Computed values

Heusler Ru$_{2}$NbAl by r2SCAN + SOC (remark: The undoped crystal's own electrons and holes change the coefficient by 10 μV/K or more up to 10²⁰ per cm³ at 300 K, up to 10²⁰ at 600 K and up to 10²⁰ at 900 K, and the second set's often at heavier doping and lower temperature too. Those values hang on the overlap, and on giving electrons and holes the same relaxation time. HSE06 gives these bands a gap of 0.19 eV) -> Seebeck coefficient S of the undoped material at room temperature 0 uV/K, Seebeck coefficient S of the undoped material at 600 K 7 uV/K, Seebeck coefficient S of the undoped material at 900 K 16 uV/K
CdIn2GeAs4 [I-42m] by HSE06 + SOC -> intrinsic S$_{aa}$(300 K) -614 uV/K, intrinsic S$_{aa}$(600 K) -300 uV/K, intrinsic S$_{aa}$(900 K) -197 uV/K, c-axis Seebeck coefficient α$_{c}$ (undoped, T = 300 K) -542 uV/K, c-axis Seebeck coefficient α$_{c}$ (undoped, T = 600 K) -294 uV/K, c-axis Seebeck coefficient α$_{c}$ (undoped, T = 900 K) -192 uV/K
BiGeTe$_{3}$ [P-31m] by r2SCAN + SOC (remark: The undoped crystal's own electrons and holes change the coefficient by 10 μV/K or more up to 10¹⁸ per cm³ at 300 K, up to 10¹⁹ at 600 K and up to 10²⁰ at 900 K, and the second set's often at heavier doping and lower temperature too. Those values, of which some even have their sign reversed, hang on the gap, and on giving electrons and holes the same relaxation time. r2SCAN usually makes a gap too narrow. HSE06 gives these bands a gap of 0.08 eV) -> Seebeck coefficient S of the undoped material at room temperature -81 uV/K, Seebeck coefficient S of the undoped material at 600 K -67 uV/K, Seebeck coefficient S of the undoped material at 900 K -53 uV/K
InGa$_{3}$N$_{4}$ [Cm] by r2SCAN + SOC -> Seebeck coefficient S of the undoped material at 900 K -627 uV/K
LaSe$_{2}$ [P2$_{1}$/c] by r2SCAN + SOC (remark: The undoped crystal's own electrons and holes change the coefficient by 10 μV/K or more up to 10¹⁸ per cm³ at 600 K and up to 10¹⁹ at 900 K, and the second set's often at heavier doping and lower temperature too. Those values hang on the gap, and on giving electrons and holes the same relaxation time. r2SCAN usually makes a gap too narrow. HSE06 gives these bands a gap of 0.66 eV) -> undoped Seebeck coefficient along the third-best conducting direction at room temperature -818 uV/K, undoped Seebeck coefficient along the third-best conducting direction at 600 K -480 uV/K, undoped Seebeck coefficient along the third-best conducting direction at 900 K -362 uV/K
TaNiB$_{2}$ [Pnma] by HSE06 + SOC -> c-axis Seebeck coefficient α$_{c}$ (undoped, T = 300 K) 12 uV/K, c-axis Seebeck coefficient α$_{c}$ (undoped, T = 600 K) 27 uV/K, c-axis Seebeck coefficient α$_{c}$ (undoped, T = 900 K) 32 uV/K
Ag2HgSnTe2S2 [C2] by r2SCAN + SOC (remark: The undoped crystal's own electrons and holes change the coefficient by 10 μV/K or more up to 10¹⁸ per cm³ at 300 K, up to 10¹⁹ at 600 K and up to 10²⁰ at 900 K, and the second set's often at heavier doping and lower temperature too. Those values, of which some even have their sign reversed, hang on the gap, and on giving electrons and holes the same relaxation time. r2SCAN usually makes a gap too narrow. HSE06 gives these bands a gap of 0.58 eV) -> undoped Seebeck coefficient along the third-best conducting direction at room temperature -237 uV/K, undoped Seebeck coefficient along the third-best conducting direction at 600 K -130 uV/K, undoped Seebeck coefficient along the third-best conducting direction at 900 K -106 uV/K
In$_{2}$Te$_{5}$ [I4/m] by HSE06 + SOC -> Seebeck coefficient S of the undoped material at 900 K -251 uV/K